crystal; space group; method; remark; heat of formation [eV atom⁻¹]
Rb2SrCuCl5; No. 36; r2SCAN+rVV10; -; -2.1
RbW2MoO8; P-3m1; r2SCAN+U; -; -2.2
Pb4S3SeTe4; P3m1; rVV10; -; -0.1
MoRh5Ga4; No. 123; r²SCAN; -; -0.6
HoCoFeCl7; No. 2; r2SCAN+U+rVV10; -; -1.7
Mg2SiSe4; No. 121; AM05; doubtful: it includes the strain energy of another functional's geometry; -0.9
ZrH2Po; No. 160; r²SCAN; -; -0.5
Ag2PbInCl8; P2/m; r2SCAN+rVV10; -; -1.1